DFT results

Compound, Symmetry, Method, Result
SnHgS2, P-1, DFT (LDA), volume of the conventional unit cell (8 atoms) 178.4 Å³; volume per atom 22.30 Å³
tetragonal ordered NaAl0.5Ga0.5S2, I-4, OFR2, volume of the conventional unit cell (16 atoms) 353.8 Å³
orthorhombic ordered AlP0.5As0.5, Pmn21, PBE+D3, volume of the conventional unit cell (8 atoms) 177.1 Å³; volume per atom 22.14 Å³
cubic Ru2HfGe, Fm-3m, DFT-r2SCAN, volume of the conventional unit cell (16 atoms) 240.1 Å³
K2CaZrSe4, C2/m, r2SCAN+rVV10, volume of the conventional unit cell 439.2 Å³; number of formula units Z 2
A15 CoV3, -, r2SCAN+rVV10, volume of the conventional unit cell 97.59 Å³; number of formula units Z 2
FrCu2Cl6, C2/m, r2SCAN+rVV10, volume of the conventional unit cell (18 atoms) 458.5 Å³
monoclinic Sn2ZrS5Se, Cm, HSE06+D3, volume of the conventional unit cell 433.8 Å³; number of formula units Z 2
rhombohedral GaScCO, R-3m, DFT-r2SCAN, volume of the conventional unit cell (hexagonal axes) 286.5 Å³; number of atoms in the cell 24
orthorhombic SnOs2Sc4Ba2Ge, Pmma, DFT-r2SCAN, volume of the conventional unit cell 509.0 Å³; number of formula units Z 2
orthorhombic Hg2SnCdTe4, Pmmm, PET-MAD-S 1.6 (machine-learned potential), volume of the conventional unit cell (8 atoms) 234.0 Å³
cubic Zn3Nb3N, Fd-3m, r2SCAN+rVV10, volume of the conventional unit cell (112 atoms) 1556 Å³
tetragonal PbHf, P4/nmm, DFT-PBEsol, volume of the conventional unit cell 101.4 Å³; number of atoms in the cell 4
tetragonal BiBaNa, P4/nmm, DFT-r2SCAN, volume of the conventional unit cell 223.0 Å³; number of formula units Z 2
tetragonal SnZnMg4, P4/mmm, rMS-RPBEl, volume of the conventional unit cell (Z = 1) 148.8 Å³
kagome metal Bi5Ti3Cs, -, DFT-r2SCAN, volume of the conventional unit cell (9 atoms) 284.2 Å³